DFT results

| formula | space group | theory | result |
|---|---|---|---|
| Li10Zn4O9 | P42/nmc | r2SCAN meta-GGA | 11 component of the elastic stiffness tensor in Voigt notation 194 GPa; 12 component of the elastic stiffness tensor in Voigt notation 57.3 GPa; 13 component of the elastic stiffness tensor in Voigt notation 68.4 GPa; 33 component of the elastic stiffness tensor in Voigt notation 178 GPa; 44 component of the elastic stiffness tensor in Voigt notation 70.2 GPa; 66 component of the elastic stiffness tensor in Voigt notation 50.0 GPa |
| CaMg9Ag3 | C2/m | r2SCAN meta-GGA | 46 component of the elastic stiffness tensor in Voigt notation -0.8 GPa |
| B2NdRu2 | Fddd, no. 70 | r2SCAN meta-GGA | 44 component of the elastic stiffness tensor in Voigt notation 44.2 GPa; 55 component of the elastic stiffness tensor in Voigt notation 54.8 GPa; 66 component of the elastic stiffness tensor in Voigt notation 87.5 GPa |
| P4Pd4Ti3 | Pm, no. 6 | r2SCAN meta-GGA | 11 component of the elastic stiffness tensor in Voigt notation 193 GPa; 12 component of the elastic stiffness tensor in Voigt notation 116 GPa; 13 component of the elastic stiffness tensor in Voigt notation 111 GPa; 22 component of the elastic stiffness tensor in Voigt notation 229 GPa; 23 component of the elastic stiffness tensor in Voigt notation 133 GPa; 33 component of the elastic stiffness tensor in Voigt notation 293 GPa |
| Hf2Na6O7 | P-1, no. 2 | r2SCAN meta-GGA | 44 component of the elastic stiffness tensor in Voigt notation 44.5 GPa; 55 component of the elastic stiffness tensor in Voigt notation 40.2 GPa; 66 component of the elastic stiffness tensor in Voigt notation 65.2 GPa; 14 component of the elastic stiffness tensor in Voigt notation 1.6 GPa; 15 component of the elastic stiffness tensor in Voigt notation -2.1 GPa; 16 component of the elastic stiffness tensor in Voigt notation -6.9 GPa |
| AsBiO5Sr | P-1, no. 2 | r2SCAN meta-GGA | 45 component of the elastic stiffness tensor in Voigt notation 18.2 GPa; 46 component of the elastic stiffness tensor in Voigt notation 3.4 GPa; 56 component of the elastic stiffness tensor in Voigt notation 6.9 GPa |
| C22H30N2O12 | P-1 | r2SCAN+rVV10 | 11 component of the elastic stiffness tensor in Voigt notation 26.2 GPa; 12 component of the elastic stiffness tensor in Voigt notation 15.6 GPa; 13 component of the elastic stiffness tensor in Voigt notation 18.3 GPa; 22 component of the elastic stiffness tensor in Voigt notation 44.6 GPa; 23 component of the elastic stiffness tensor in Voigt notation 11.0 GPa; 33 component of the elastic stiffness tensor in Voigt notation 56.6 GPa |
| C15H10ClNO | P-1, no. 2 | r2SCAN+rVV10 | 24 component of the elastic stiffness tensor in Voigt notation 0.1 GPa; 25 component of the elastic stiffness tensor in Voigt notation -0.1 GPa; 26 component of the elastic stiffness tensor in Voigt notation 0.2 GPa; 34 component of the elastic stiffness tensor in Voigt notation -9.9 GPa; 35 component of the elastic stiffness tensor in Voigt notation -6.8 GPa; 36 component of the elastic stiffness tensor in Voigt notation 1.4 GPa |
| ordered TiGa0.5Al1.5 | Cmmm, no. 65 | r2SCAN meta-GGA | 44 component of the elastic stiffness tensor in Voigt notation 101 GPa; 55 component of the elastic stiffness tensor in Voigt notation 100 GPa; 66 component of the elastic stiffness tensor in Voigt notation 87.5 GPa |
| CdHg2Ti | P4/mmm, no. 123 | r2SCAN meta-GGA | 11 component of the elastic stiffness tensor in Voigt notation 109 GPa; 12 component of the elastic stiffness tensor in Voigt notation 57.4 GPa; 13 component of the elastic stiffness tensor in Voigt notation 67.8 GPa; 33 component of the elastic stiffness tensor in Voigt notation 99.6 GPa; 44 component of the elastic stiffness tensor in Voigt notation 41.5 GPa; 66 component of the elastic stiffness tensor in Voigt notation 34.6 GPa |
| AuK2Na3O4 | C2/m, no. 12 | r2SCAN meta-GGA | 46 component of the elastic stiffness tensor in Voigt notation 2.6 GPa |
| Ir6Si4Zr | P-6m2, no. 187 | r2SCAN meta-GGA | 11 component of the elastic stiffness tensor in Voigt notation 429 GPa; 12 component of the elastic stiffness tensor in Voigt notation 189 GPa; 13 component of the elastic stiffness tensor in Voigt notation 205 GPa; 33 component of the elastic stiffness tensor in Voigt notation 412 GPa; 44 component of the elastic stiffness tensor in Voigt notation 95.4 GPa |
| NaInGe2O6 | C2/c | r2SCAN meta-GGA | 11 component of the elastic stiffness tensor in Voigt notation 155 GPa; 12 component of the elastic stiffness tensor in Voigt notation 65.2 GPa; 13 component of the elastic stiffness tensor in Voigt notation 50.9 GPa; 22 component of the elastic stiffness tensor in Voigt notation 120 GPa; 23 component of the elastic stiffness tensor in Voigt notation 53.3 GPa; 33 component of the elastic stiffness tensor in Voigt notation 199 GPa |
| TaNb5Ru6 | Immm | r2SCAN meta-GGA | 11 component of the elastic stiffness tensor in Voigt notation 358 GPa; 12 component of the elastic stiffness tensor in Voigt notation 176 GPa; 13 component of the elastic stiffness tensor in Voigt notation 206 GPa; 22 component of the elastic stiffness tensor in Voigt notation 388 GPa; 23 component of the elastic stiffness tensor in Voigt notation 201 GPa; 33 component of the elastic stiffness tensor in Voigt notation 342 GPa |
| AsCaCuO4 | Imma, no. 74 | r2SCAN meta-GGA | 44 component of the elastic stiffness tensor in Voigt notation 34.0 GPa; 55 component of the elastic stiffness tensor in Voigt notation 38.7 GPa; 66 component of the elastic stiffness tensor in Voigt notation 31.4 GPa |
| CaNiPtO4 | Imma | r2SCAN+U | 44 component of the elastic stiffness tensor in Voigt notation 55.8 GPa; 55 component of the elastic stiffness tensor in Voigt notation 55.6 GPa; 66 component of the elastic stiffness tensor in Voigt notation 0.0 GPa |
| Ag3ZnGaAl | P21/m | r2SCAN meta-GGA | 11 component of the elastic stiffness tensor in Voigt notation 129 GPa; 12 component of the elastic stiffness tensor in Voigt notation 78.1 GPa; 13 component of the elastic stiffness tensor in Voigt notation 83.7 GPa; 22 component of the elastic stiffness tensor in Voigt notation 121 GPa; 23 component of the elastic stiffness tensor in Voigt notation 67.5 GPa; 33 component of the elastic stiffness tensor in Voigt notation 162 GPa |
| V2CrGe | P42/mmc | r2SCAN meta-GGA | 11 component of the elastic stiffness tensor in Voigt notation 299 GPa; 12 component of the elastic stiffness tensor in Voigt notation 94.7 GPa; 13 component of the elastic stiffness tensor in Voigt notation 66.1 GPa; 33 component of the elastic stiffness tensor in Voigt notation 380 GPa; 44 component of the elastic stiffness tensor in Voigt notation 102 GPa; 66 component of the elastic stiffness tensor in Voigt notation 101 GPa |
| Zr2Ti2Co | C2/m | r2SCAN meta-GGA | 11 component of the elastic stiffness tensor in Voigt notation 171 GPa; 12 component of the elastic stiffness tensor in Voigt notation 68.3 GPa; 13 component of the elastic stiffness tensor in Voigt notation 90.2 GPa; 22 component of the elastic stiffness tensor in Voigt notation 169 GPa; 23 component of the elastic stiffness tensor in Voigt notation 81.8 GPa; 33 component of the elastic stiffness tensor in Voigt notation 146 GPa |
| LaMg6Zn2 | P4/mmm | r2SCAN meta-GGA | 11 component of the elastic stiffness tensor in Voigt notation 75.9 GPa; 12 component of the elastic stiffness tensor in Voigt notation 27.1 GPa; 13 component of the elastic stiffness tensor in Voigt notation 40.7 GPa; 33 component of the elastic stiffness tensor in Voigt notation 50.6 GPa; 44 component of the elastic stiffness tensor in Voigt notation 42.0 GPa; 66 component of the elastic stiffness tensor in Voigt notation 35.0 GPa |
| AsBiSe | Pnma, no. 62 | r2SCAN+rVV10 | 11 component of the elastic stiffness tensor in Voigt notation 50.9 GPa; 12 component of the elastic stiffness tensor in Voigt notation 31.8 GPa; 13 component of the elastic stiffness tensor in Voigt notation 11.9 GPa; 22 component of the elastic stiffness tensor in Voigt notation 110 GPa; 23 component of the elastic stiffness tensor in Voigt notation 16.5 GPa; 33 component of the elastic stiffness tensor in Voigt notation 58.4 GPa |
| MoTe2 (molybdenum(IV) telluride) | P6_3mc, no. 186 | r2SCAN+rVV10 | 11 component of the elastic stiffness tensor in Voigt notation 126 GPa; 12 component of the elastic stiffness tensor in Voigt notation 34.5 GPa; 13 component of the elastic stiffness tensor in Voigt notation 13.8 GPa; 33 component of the elastic stiffness tensor in Voigt notation 35.1 GPa; 44 component of the elastic stiffness tensor in Voigt notation 8.4 GPa |
| NiPTi | Pnma, no. 62 | r2SCAN meta-GGA | 44 component of the elastic stiffness tensor in Voigt notation 126 GPa; 55 component of the elastic stiffness tensor in Voigt notation 99.4 GPa; 66 component of the elastic stiffness tensor in Voigt notation 108 GPa |
| Al2Cu2SeTe3 | C2, no. 5 | r2SCAN+rVV10 | 44 component of the elastic stiffness tensor in Voigt notation 37.3 GPa; 55 component of the elastic stiffness tensor in Voigt notation 25.2 GPa; 66 component of the elastic stiffness tensor in Voigt notation 38.6 GPa; 15 component of the elastic stiffness tensor in Voigt notation -10.4 GPa; 25 component of the elastic stiffness tensor in Voigt notation 1.1 GPa; 35 component of the elastic stiffness tensor in Voigt notation 9.2 GPa |
| La3Mn2N5 | Immm, no. 71 | r2SCAN meta-GGA | 11 component of the elastic stiffness tensor in Voigt notation 230 GPa; 12 component of the elastic stiffness tensor in Voigt notation 87.9 GPa; 13 component of the elastic stiffness tensor in Voigt notation 80.0 GPa; 22 component of the elastic stiffness tensor in Voigt notation 292 GPa; 23 component of the elastic stiffness tensor in Voigt notation 100 GPa; 33 component of the elastic stiffness tensor in Voigt notation 287 GPa |
| Ti8Ga4CN3 | P-3m1 | r2SCAN meta-GGA | 11 component of the elastic stiffness tensor in Voigt notation 321 GPa; 12 component of the elastic stiffness tensor in Voigt notation 73.4 GPa; 13 component of the elastic stiffness tensor in Voigt notation 102 GPa; 33 component of the elastic stiffness tensor in Voigt notation 298 GPa; 44 component of the elastic stiffness tensor in Voigt notation 128 GPa; 14 component of the elastic stiffness tensor in Voigt notation 0.8 GPa |
| Ag3S2SbSe2 | C2, no. 5 | r2SCAN+rVV10 and r2SCAN | 46 component of the elastic stiffness tensor in Voigt notation -0.4 GPa |
| C24H23BrO3 | P1, no. 1 | r2SCAN+rVV10 | 45 component of the elastic stiffness tensor in Voigt notation -2.5 GPa; 46 component of the elastic stiffness tensor in Voigt notation -1.0 GPa; 56 component of the elastic stiffness tensor in Voigt notation 0.7 GPa |
| BaCuGa3 | Cmcm | r2SCAN meta-GGA | 11 component of the elastic stiffness tensor in Voigt notation 79.5 GPa; 12 component of the elastic stiffness tensor in Voigt notation 53.3 GPa; 13 component of the elastic stiffness tensor in Voigt notation 50.4 GPa; 22 component of the elastic stiffness tensor in Voigt notation 88.5 GPa; 23 component of the elastic stiffness tensor in Voigt notation 36.0 GPa; 33 component of the elastic stiffness tensor in Voigt notation 84.9 GPa |
| Fe2PdPt3 | Fddd | r2SCAN meta-GGA | 11 component of the elastic stiffness tensor in Voigt notation 367 GPa; 12 component of the elastic stiffness tensor in Voigt notation 175 GPa; 13 component of the elastic stiffness tensor in Voigt notation 129 GPa; 22 component of the elastic stiffness tensor in Voigt notation 292 GPa; 23 component of the elastic stiffness tensor in Voigt notation 187 GPa; 33 component of the elastic stiffness tensor in Voigt notation 329 GPa |
| FeNb2Si2 | C2/m, no. 12 | r2SCAN meta-GGA | 44 component of the elastic stiffness tensor in Voigt notation 135 GPa; 55 component of the elastic stiffness tensor in Voigt notation 122 GPa; 66 component of the elastic stiffness tensor in Voigt notation 137 GPa; 15 component of the elastic stiffness tensor in Voigt notation 5.2 GPa; 25 component of the elastic stiffness tensor in Voigt notation 0.2 GPa; 35 component of the elastic stiffness tensor in Voigt notation 15.3 GPa |
| PRh4Si3 | Pm, no. 6 | r2SCAN meta-GGA | 46 component of the elastic stiffness tensor in Voigt notation 2.8 GPa |